First-principles data

| formula | space group | system | functional | remark | result |
|---|---|---|---|---|---|
| trigonal CoPdAu2In | P3m1, #156 | uniaxially strained by -1% along [0001] | HISS | - | density of states within about 0.4 eV of the Fermi energy 0.316 states/eV per atom; maximum site-projected spin moment 2.058 μB; strain-induced change in total energy 0.976 meV/atom; σ (uniaxial, tension positive) -1.726 GPa |
| CaMgNi2In4 | Amm2 | Ba substituting for Ca, 1 in 4 | r2SCAN+rVV10 | - | density of states within about 0.4 eV of the Fermi energy 0.394 states/eV per atom |
| tetragonal ruthenium(IV) oxide (RuO2) | P42/mnm, #136 | neutral H(i) center, calculated in a cell of 24 atoms | rev-vdW-DF2 | - | density of states within about 0.4 eV of the Fermi energy 0.625 states/eV per atom |
| LaIr2SnGe | Cmme | - | mBEEF | - | density of states within about 0.4 eV of the Fermi energy 0.544 states/eV per atom |
| Ti4AlSb | P-1 | - | revTPSS | - | density of states within about 0.4 eV of the Fermi energy 0.886 states/eV per atom |
| orthorhombic AuGa2 | Pbca, #61 | in the unit cell of AuSn2 | PBEsol | - | density of states within about 0.4 eV of the Fermi energy 0.468 states/eV per atom |
| tetragonal MnAl2 | P4/mmm, #123 | - | AM05 | - | density of states within about 0.4 eV of the Fermi energy 0.657 states/eV per atom; spin polarization near the Fermi level -5.21 %; maximum site-projected spin moment 1.496 μB |
| SrAgIn2 | Cmcm | neutral Ag vacancy, 32-atom cell | HSE03 | - | density of states within about 0.4 eV of the Fermi energy 0.364 states/eV per atom |
| cubic InSnBi | P-43m, #215 | in the unit cell of AuSnBi | PBEsol | doubtful | density of states within about 0.4 eV of the Fermi energy 0.496 states/eV per atom |
| monoclinic Sc4InSe6 | P21/m, #11 | Pb(In) center, 1 in every 4 substituted | r2SCAN | - | density of states within about 0.4 eV of the Fermi energy 0.327 states/eV per atom |
| BaAu2Ga2 | I4/mmm | - | r2SCAN+SOC | - | density of states within about 0.4 eV of the Fermi energy 0.493 states/eV per atom |
| Si7C | Pm | P substituting for Si (site 5 of 7), 3.57% P | HSE06 | - | density of states within about 0.4 eV of the Fermi energy 0.114 states/eV per atom |
| tetragonal VZnGa2 | I-4m2, #119 | - | vdW-DF | - | density of states within about 0.4 eV of the Fermi energy 0.550 states/eV per atom |
| orthorhombic TaSi3C4 | Amm2, #38 | Nb(Ta) center, 1 in every 4 substituted | PBEsol | - | density of states within about 0.4 eV of the Fermi energy 0.282 states/eV per atom |
| monoclinic Zr3HfSe2Te6 | P2/m, #10 | (010) in-plane biaxial strain of -2.4% | rev-vdW-DF2 | - | density of states within about 0.4 eV of the Fermi energy 0.314 states/eV per atom; strain-induced change in total energy 7.577 meV/atom; average in-plane stress (σ_xx + σ_yy)/2 (tensile > 0) -1.865 GPa |
| tetragonal V2GaS4 | I41/amd, #141 | uniaxially strained by -1% along [110] | r2SCAN | - | density of states within about 0.4 eV of the Fermi energy 0.413 states/eV per atom; maximum site-projected spin moment 2.055 μB; strain-induced change in total energy 0.491 meV/atom; σ (uniaxial, tension positive) -0.942 GPa |
| monoclinic Sn2Si | C2/m, #12 | - | r2SCAN+SOC | - | density of states within about 0.4 eV of the Fermi energy 0.095 states/eV per atom |
| orthorhombic Mg3HfTi2Ag6 | Cmmm, #65 | uniaxially strained by +2% along [100] | HISS | - | density of states within about 0.4 eV of the Fermi energy 0.389 states/eV per atom; spin polarization near the Fermi level 1.79 %; maximum site-projected spin moment 1.323 μB |
| orthorhombic HfZr2Ru4Ge4 | Immm, #71 | - | LDA | - | density of states within about 0.4 eV of the Fermi energy 0.681 states/eV per atom |
| Ca4FeNi2C5 | C2/m | -1.5% biaxial strain in the (001) plane | r2SCAN | not the ground state | density of states within about 0.4 eV of the Fermi energy 0.292 states/eV per atom; spin polarization near the Fermi level -38.61 %; maximum site-projected spin moment 2.219 μB |
| La4ZnCd2HgSi4 | C2 | at 4.5 GPa | r2SCAN | - | density of states within about 0.4 eV of the Fermi energy 0.545 states/eV per atom |
| Ca2RuIrSn4 | Amm2 | Hf substituting for Ca (next to 3 Ir and 10 Sn), 1 in 8 | r2SCAN | - | density of states within about 0.4 eV of the Fermi energy 0.421 states/eV per atom |
| tetragonal ScAg2Sb | P4/mmm, #123 | neutral Sb(Sc) center, calculated in a cell of 32 atoms | r2SCAN-L | - | density of states within about 0.4 eV of the Fermi energy 0.320 states/eV per atom |
| orthorhombic Na2CoS2 | Ibam, #72 | - | LDA | - | density of states within about 0.4 eV of the Fermi energy 0.783 states/eV per atom; spin polarization near the Fermi level -18.99 %; maximum site-projected spin moment 1.681 μB |